{"compound": "AlInAs2", "space_group": "R3m", "system": "Sn_In defect", "method": "HSE06 hybrid DFT", "ε(0/+) − E_v [eV]": 1.38, "E_c − ε(0/+) [eV]": 0.00}
{"compound": "Ti3PN", "space_group": "Cmcm", "method": "r2SCAN meta-GGA", "intraband plasma frequency [eV]": 3.04, "root mean square (RMS) electron velocity on the Fermi surface [×10⁵ m/s]": 3.33, "ρ_0λ product [×10⁻¹⁶ Ω m²]": 19.4, "minimum plasma frequency [eV]": 2.23, "largest intraband plasma frequency [eV]": 3.49, "ρλ along the most favorable axis [×10⁻¹⁶ Ω m²]": 14.6}